First-principles data

Ba3Hf2ZrO9 (#164) by r2SCAN meta-GGA => conventional cell volume 220.1 Å³, number of atoms in the cell 15